{"compound": "BeCdSi2As4", "space_group": "I-4", "method": "DFT (PBEsol)", "remark": "doubtful", "mean electronic relative permittivity": 12.63, "mean lattice thermal conductivity at 300 K [W/(m K)]": 16.31, "lattice thermal conductivity across the c axis at 300 K [W/(m K)]": 17.38, "lattice thermal conductivity along the c axis at 300 K [W/(m K)]": 14.18, "mean lattice thermal conductivity at 300 K with a single isotope of each element [W/(m K)]": 16.76, "long-wavelength refractive index (mean over directions)": 3.554}
{"compound": "B6Sb5P", "space_group": "P31m", "method": "r²SCAN+D3(BJ)", "remark": "doubtful", "mean electronic relative permittivity": 10.48, "long-wavelength refractive index (mean over directions)": 3.237}